DFT results

Calculations on NiAuPb₂ [P3̄m1] (-1.2% (101̄0) biaxial strain) with N12-SX yield a DOS near EF (about ±0.2 eV) of 0.397 states/eV per atom and an avg. Fermi velocity vF of 9.877 10⁵ m/s.
Calculations on V2F7 [C2/c] with r²SCAN+U and HSE06 yield an optical permittivity ε_opt of 2.31, an ε_ion of 4.79, a refractive index of 1.52, a refractive index anisotropy (Δn) of 0.027, a sub-bandgap reflectance of 0.043 and an electronic polarizability of 9.36 Å³ per formula unit.
With r²SCAN, we obtain for Sc₃InAl₂ [P4/mmm] a mean net atomic charge of Sc from Bader analysis of 1.25 e, a mean net atomic charge of In from Bader analysis of -1.14 e and a mean net atomic charge of Al from Bader analysis of -1.31 e.
With r²SCAN, we obtain for TmMn₁₂ [I4̄m2] (remark: 4f levels left out) a calculated bandgap of 0.0 eV.
With HSE06, we obtain for holes in NdSF [P4/nmm] a Seebeck coefficient at 300 K and a carrier concentration of 1e+18 cm⁻³ of 574 μV/K, a Seebeck coefficient at 300 K and a carrier concentration of 1e+19 cm⁻³ of 377 μV/K, a Seebeck coefficient at 300 K and a carrier concentration of 1e+20 cm⁻³ of 186 μV/K and a Seebeck coefficient at 300 K and a carrier concentration of 1e+21 cm⁻³ of 47 μV/K.
Calculations on NbHTeS [R3m] with r²SCAN+rVV10 yield an energy above the hull (EAH) of 8 meV atom⁻¹, a cohesive energy Ec of 4.44 eV atom⁻¹, a ρ of 5.95 g/cm^3 and a ΔEf with SOC of -0.766 eV atom⁻¹.
With r²SCAN with the gap of HSE06, with independent particles, we obtain for Sn₃GeO₄ [P4mm] an Im(ñ) of the film at 248 nm of 1.73 and a film refractive index at 248 nm of 2.51.
Calculations on KRu(SO₄)₂ [C2/m] with r²SCAN shifted to the HSE06 gap yield a calculated absorption onset energy minus bandgap of 0.39 eV, a direct absorption edge (α = 10 μm⁻¹) of 3.50 eV, an α_dir(589 nm) of 0.00 per μm and a photovoltaic efficiency limit of a 0.5 μm film from direct optical transitions of 3.3 %.
Calculations on PtFe6Ni7 [P4/mmm] (at 1.5 GPa) with PBEsol yield a total magnetic moment per atom of 1.4 μB/atom.
With r²SCAN, we obtain for ScAl [Pbam] a mean Bader basin volume V_Bader of Sc of 12.8 Å^3 and a mean Bader basin volume V_Bader of Al of 26.0 Å^3.
With r²SCAN, we obtain for SrZr₄(AsO₄)₆ [R3̄] a density-of-states mass of conduction electrons of 7.9 m_e, an electron effective density of states (Nc) at 300 K of 5.6e+20 cm^-3, an energy separation between the two lowest conduction bands of 0.00 eV, a hole effective mass mh* of 29 m_e, a mdh* of 23 m_e and an effective density of states for holes at T = 300 K of 2.8e+21 cm^-3.
With r²SCAN, we obtain for lanthanum dialuminide (LaAl₂) [Imma] a V/N of 24 Å³/atom.